formula	space group	functional	result
Ti5Os7Sb3	No. 160	r2SCAN meta-GGA	unit cell volume (hexagonal axes, Z = 3) 722.2 Å³; volume per atom 16.05 Å³
SrPt2As2	P4/nmm	DFT (PBE)	unit cell volume 205.4 Å³; number of atoms in the cell 10; volume per atom 20.54 Å³
Ba3Co2Si2F4	No. 139	r2SCAN meta-GGA	conventional cell volume 433.2 Å³; number of formula units Z 2; volume per atom 19.69 Å³
ZrIn3	No. 139	DFT (PBEsol)	conventional cell volume (16 atoms) 344.1 Å³
L10 NiPt	P4/mmm	PET-OMat-S (machine-learned potential)	cell volume (Z = 1) 26.63 Å³
In3NPAs	No. 44	PET-MAD-S 1.6 (machine-learned potential)	unit cell volume 271.6 Å³; number of formula units Z 2; volume per atom 22.64 Å³
Rb3K4O4	No. 38	r2SCAN meta-GGA	conventional cell volume 508.0 Å³; number of formula units Z 2
RbTlPdF3Br	No. 6	SevenNet-l3i5 (machine-learned potential)	unit cell volume 170.5 Å³; number of formula units Z 1
Sn2CuO3	Cmm2	SevenNet-0 (machine-learned potential)	unit cell volume 429.4 Å³; number of atoms in the cell 24; volume per atom 17.89 Å³
Ag6ZnGa	No. 123	DFT (PBEsol)	cell volume V 129.5 Å³; number of atoms in the cell 8
W3Ir5	Amm2	HSE06 hybrid DFT	conventional cell volume 231.8 Å³; number of atoms in the cell 16
C2H2N6O4	No. 14	DFT-LDA	unit cell volume (56 atoms) 552.5 Å³